formula; functional; unit cell volume (8 atoms) [Å³]
rock-salt yttrium(III) nitride; vdW-DF; 121.4